When Mn2Fe3Al4 (P1) is calculated with DFT (r2SCAN), the conventional cell volume (18 atoms) is 237.2 Å³.
We ran DFT (r2SCAN) on Ba12MgAg5 (Immm) and found that its cell volume (36 atoms) is 1631 Å³ and its volume per atom is 45.31 Å³.
We ran r2SCAN+rVV10 on KPSeS2 (Immm) and found that its conventional cell volume is 527.2 Å³, its number of atoms in the cell is 20 and its volume per atom is 26.36 Å³.
When GaB3SbAs3 (R3m) is calculated with DFT-PBEsol, the cell volume (hexagonal axes, 24 atoms) is 404.0 Å³ and the volume per atom is 16.83 Å³.
When Ta3Ga (Pm-3n) is calculated with SCAN, the cell volume V is 134.4 Å³, the number of formula units Z is 2 and the volume per atom is 16.80 Å³.
When alpha-cristobalite SiO2 (P41212) is calculated with BKS (force field), the conventional cell volume (Z = 4) is 158.1 Å³ and the volume per atom is 13.17 Å³.
We ran DFT (r2SCAN) on KNa(IO3)2 (P21) and found that its unit-cell volume (20 atoms) is 333.6 Å³.
When Y3ScGeBiS2 (Pm) is calculated with HSE03, the volume of the conventional unit cell (Z = 1) is 191.1 Å³.
We ran HISS on MgCd3SeTe2S (Pm) and found that its cell volume is 241.0 Å³ and its number of formula units Z is 1.
When TiW5Al2 (P-4m2) is calculated with vdW-DF2, the unit cell volume is 131.7 Å³ and the number of formula units Z is 1.
When MgZr6O12 (R-3) is calculated with DFT (r2SCAN), the volume of the conventional unit cell (hexagonal axes) is 669.2 Å³ and the number of atoms in the cell is 57.
We ran DFT (r2SCAN) on CsPt2P (P4/nmm) and found that its volume of the unit cell (8 atoms) is 208.2 Å³.
We ran optB86b-vdW on HoLuO3 (R32) and found that its unit cell volume (hexagonal axes, Z = 6) is 418.8 Å³ and its volume per atom is 13.96 Å³.
When CaCu2F6 (I4/mmm) is calculated with r2SCAN+U, the volume of the unit cell (Z = 2) is 220.5 Å³.
When SnGeTe2 (R-3m) is calculated with MACE-MPA-0 (machine-learned potential), the unit cell volume (hexagonal axes, 12 atoms) is 357.1 Å³.
When marcasite LiO2 (Pnnm) is calculated with hybrid DFT (HSE06), the volume of the unit cell is 56.34 Å³ and the number of atoms in the cell is 6.
We ran SCAN+rVV10 on Bi2Se3 (Cm) and found that its unit cell volume (10 atoms) is 292.1 Å³.
We ran DFT-PBEsol on AgPt (P4/mmm) and found that its cell volume V is 31.42 Å³, its number of formula units Z is 1 and its volume per atom is 15.71 Å³.
We ran DFT-PBEsol on Y3IrCuNiAl3 (P-62m) and found that its volume of the conventional unit cell (Z = 2) is 333.0 Å³.
When PtNi5 (P4/mmm) is calculated with MEAM (force field), the conventional cell volume is 70.56 Å³, the number of atoms in the cell is 6 and the volume per atom is 11.76 Å³.
We ran r2SCAN+U on Li4MnRhO6 (C2) and found that its cell volume V (24 atoms) is 206.4 Å³ and its volume per atom is 8.600 Å³.
We ran PET-OMat-S (machine-learned potential) on FeRu2 (I4/mmm) and found that its conventional cell volume (Z = 2) is 76.50 Å³.
We ran PET-OMat-S (machine-learned potential) on SnGe3SeSTe2 (Pm) and found that its conventional cell volume is 443.6 Å³ and its number of formula units Z is 2.
When Cu2CdGeSe3Te (Cm) is calculated with DFT (r2SCAN), the conventional cell volume (Z = 2) is 391.3 Å³ and the volume per atom is 24.46 Å³.